DFT results

Compound & Symmetry & Case & Theory & Result \\
\hline
Au7Ca2Zn2 & C2/m & - & r²SCAN & E above hull 61 meV per atom; E_coh 3.31 eV/atom; density of states at the Fermi level 0.34 per eV per atom; Sommerfeld constant without mass enhancement 8.8 mJ/(mol K²); density 11.71 g/cc; formation energy with SOC -0.493 eV/atom \\
La6P2SbSe3 & C2/m & - & r2SCAN+rVV10 & E above hull 23 meV per atom; E_coh 5.65 eV/atom; density of states at the Fermi level 0.39 per eV per atom; Sommerfeld constant without mass enhancement 10.9 mJ/(mol K²); density 5.97 g/cc; formation energy with SOC -2.036 eV/atom \\
Ba2CrTe3 & Pnma & - & r2SCAN+rVV10 & E above hull 88 meV per atom; E_coh 4.07 eV/atom; density of states at the Fermi level 0.45 per eV per atom; Sommerfeld constant without mass enhancement 6.36 mJ/(mol K²); density 5.45 g/cc; formation energy with SOC -1.449 eV/atom \\
Ge4InPd2Y4 & C2/m & - & r²SCAN & E above hull 0.0 meV per atom; E_coh 4.83 eV/atom; density of states at the Fermi level 0.26 per eV per atom; Sommerfeld constant without mass enhancement 6.8 mJ/(mol K²); density 7.06 g/cc \\
Cu2Hf3Ni & Cmmm & - & r²SCAN & E above hull 98 meV per atom; E_coh 5.44 eV/atom; density of states at the Fermi level 1.01 per eV per atom; Sommerfeld constant without mass enhancement 14.28 mJ/(mol K²); density 12.19 g/cc; formation energy with SOC -0.191 eV/atom \\
GaLa2Ni4P3 & P-4m2 & - & r²SCAN & E above hull 54 meV per atom; E_coh 4.92 eV/atom; density of states at the Fermi level 0.49 per eV per atom; Sommerfeld constant without mass enhancement 11.6 mJ/(mol K²); density 7.16 g/cc \\
Mo4S4Se6V & P3m1 & keeping the VSn4S4Se6 lattice & PBEsol+DMFT & electronic specific-heat coefficient γ 105.45 mJ/(mol K²) \\
YScCF2 & P3m1 & - & r²SCAN & Cv (T = 50 K) 13.0 J/(mol K); Cv (T = 100 K) 45.5 J/(mol K); Cv (T = 200 K) 87.0 J/(mol K); Cv (T = 298 K) 104.0 J/(mol K); Cv (T = 600 K) 119.0 J/(mol K); Cv (T = 1000 K) 122.5 J/(mol K) \\
As2CeCsCu2 & P-3m1 & - & r²SCAN & E above hull 0.0 meV per atom; E_coh 3.81 eV/atom; density of states at the Fermi level 0.18 per eV per atom; Sommerfeld constant without mass enhancement 2.52 mJ/(mol K²); density 6.13 g/cc \\
Ca8RhZn2 & C2/m & - & r²SCAN & E above hull 57 meV per atom; E_coh 2.43 eV/atom; density of states at the Fermi level 0.95 per eV per atom; Sommerfeld constant without mass enhancement 24.5 mJ/(mol K²); density 2.75 g/cc \\
BaSi6Sr2 & R-3 & - & PET-OMAD-S (machine-learned potential) & mean linear expansion coefficient α at 300 K 12.62 ppm/°C; Grüneisen constant γ at 300 K 1.220; Cp at 300 K 206.10 J/(mol K); entropy at 298.15 K 273.06 J/(mol K) \\
LaRu2Y2 & P4/mbm & - & r²SCAN & E above hull 116 meV per atom; E_coh 5.16 eV/atom; density of states at the Fermi level 0.46 per eV per atom; Sommerfeld constant without mass enhancement 5.40 mJ/(mol K²); density 7.50 g/cc \\